Co4PtTi5 (space group P4/mmm) was studied in DFT-PBEsol, where its net magnetization equals 0.2 μ_B/atom. CdNa2O6Rh2 (space group C2/m) was studied in DFT (r2SCAN), where its net magnetization equals 0.2 μ_B/atom. Within DFT (r2SCAN), SrCo2Ga2 (space group I4/mmm) is found to have a net magnetization of 0.0 μ_B/atom. U(PO4)F (space group Pnma) was studied in r²SCAN+U, where its net magnetization equals 0.0 μ_B/atom. Within DFT (r2SCAN), PtSc3Si3 (space group Pnma) is found to have a net magnetization of 0.0 μ_B/atom. Br4Cl2K2Mn (space group I4/mmm) was studied in r²SCAN+U+rVV10, where its net magnetization equals 0.0 μ_B/atom. CrN3U2 (space group Immm) was studied in DFT (r2SCAN) (remark: doubtful), where its net magnetization equals 0.3 μ_B/atom. Within DFT (r2SCAN), CuFeSe2Tl (space group I-4m2) is found to have a net magnetization of 0.0 μ_B/atom. Within r²SCAN+rVV10, Hf2Na3PaTe6 (space group P-1) is found to have a net magnetization of 0.0 μ_B/atom. A (001)-oriented slab of Pd8PtSn2 (about 12 Å thick (on the ordered crystal's own axes), with Ni for the outermost Pd) was studied in HSE12s, where its net magnetization equals 0.4 μ_B/atom. CoLaNPb (space group P4/nmm) was studied in DFT (r2SCAN), where its net magnetization equals 0.4 μ_B/atom. Within r²SCAN+U, CoAm2O4 (space group P-1) is found to have a net magnetization of 1.3 μ_B/atom. InTe3 (space group Im-3) was studied in DFT (r2SCAN), where its net magnetization equals 0.0 μ_B/atom. Within hybrid DFT (HSE06), MgSc2O4 (space group Fd-3m) is found to have a net magnetization of 0.0 μ_B/atom. NdPrSb2 (space group R-3m) was studied in rev-vdW-DF2 (remark: 4f moments left out), where its net magnetization equals 0.0 μ_B/atom. Within DFT-PBEsol, Fe2MgNb (space group Fm-3m) is found to have a net magnetization of 0.2 μ_B/atom.